{"compound": "Hg1 Nb2 Rh4 Zn1", "space_group": "Cmmm", "method": "PET-MAD-S 1.6 (machine-learned potential)", "remark": "doubtful: it relaxed to a cell whose proportions differ from the given one's by over 8%", "unit-cell volume [Å³]": 246.5, "number of atoms in the cell": 16}
{"compound": "Cs2 O4 Pb1 Si1", "space_group": "P-3m1", "method": "PW91", "unit-cell volume [Å³]": 142.3, "number of atoms in the cell": 8}
{"compound": "K1 Sc4 Te8 Tl1", "space_group": "R3m", "method": "PBEsol", "unit-cell volume (hexagonal axes) [Å³]": 1409, "number of formula units Z": 3}
{"compound": "Al1 Au2 In1", "space_group": "P4/mmm", "method": "rMS-RPBEl", "unit-cell volume [Å³]": 72.88, "number of formula units Z": 1}
{"compound": "Ca1 O4 Zn3", "space_group": "Pm", "method": "MACE-MPA-0 (machine-learned potential)", "unit-cell volume (8 atoms) [Å³]": 109.3, "volume per atom [Å³]": 13.66}
{"compound": "Cu1 Ga2 Ru1", "space_group": "Cmme", "method": "r²SCAN", "unit-cell volume (16 atoms) [Å³]": 214.1}
{"compound": "Bi1 Hf1 Zn1", "space_group": "P4/nmm", "method": "r2SCAN+D3(BJ)", "unit-cell volume [Å³]": 131.0, "number of formula units Z": 2}
{"compound": "Ge1 Hf1 S8 Zr2", "space_group": "C222", "method": "PBEsol", "unit-cell volume [Å³]": 561.7, "number of formula units Z": 2}
{"compound": "Au1 Co3", "space_group": "Pm-3m", "method": "AM05", "unit-cell volume (Z = 1) [Å³]": 48.17}
{"compound": "Hg3 Rb5", "space_group": "P3m1", "method": "RPBE", "unit-cell volume (Z = 1) [Å³]": 462.0}
{"compound": "Hf1 Se2", "space_group": "C2/m", "method": "HSE06+D3(BJ)", "unit-cell volume (12 atoms) [Å³]": 288.2}
{"compound": "Si4 Ti3 Zr1", "space_group": "P2_1/m", "method": "r²SCAN", "unit-cell volume [Å³]": 248.6, "number of formula units Z": 2, "volume per atom [Å³]": 15.54}
{"compound": "Ag1 As2 Pr1", "space_group": "P4/nmm", "method": "r2SCAN+rVV10", "unit-cell volume (8 atoms) [Å³]": 174.2}
{"compound": "W4N3", "space_group": "I4/mmm", "method": "PBE", "unit-cell volume (14 atoms) [Å³]": 157.9, "volume per atom [Å³]": 11.28}
{"compound": "IrNiSi", "space_group": "P4/nmm", "method": "rMS-RPBEl", "unit-cell volume (6 atoms) [Å³]": 73.40}
{"compound": "Ag1 Zn2 Zr1", "space_group": "Fm-3m", "method": "r²SCAN", "unit-cell volume (16 atoms) [Å³]": 265.4}
{"compound": "As1 Hg1 Na1 S3", "space_group": "Cc", "method": "PBE", "unit-cell volume (24 atoms) [Å³]": 596.6, "volume per atom [Å³]": 24.86}
{"compound": "Au1 Cu1 In1 Pd1", "space_group": "F222", "method": "r²SCAN", "unit-cell volume (16 atoms) [Å³]": 256.3, "volume per atom [Å³]": 16.02}
{"compound": "Cr3 Rb3 S4 Se2", "space_group": "P1", "method": "PBEsol", "unit-cell volume [Å³]": 261.5, "number of formula units Z": 1}
{"compound": "Mg1 O4 Rb2 Si1", "space_group": "Pc", "method": "PBE", "unit-cell volume [Å³]": 266.1, "number of atoms in the cell": 16, "volume per atom [Å³]": 16.63}
{"compound": "B2 C2 Mg1", "space_group": "Pbcm", "method": "r²SCAN", "unit-cell volume (20 atoms) [Å³]": 189.0}
{"compound": "Cd3 Hg1 Mg1 Se1 Te4", "space_group": "Cm", "method": "PET-OMAD-S (machine-learned potential)", "unit-cell volume [Å³]": 657.6, "number of formula units Z": 2}
{"compound": "B2 IrAl", "method": "MACE-MPA-0 (machine-learned potential)", "unit-cell volume (Z = 1) [Å³]": 27.26}
{"compound": "Au1 I1", "space_group": "P4_2/ncm", "method": "revPBE+D3", "unit-cell volume [Å³]": 243.4, "number of formula units Z": 4}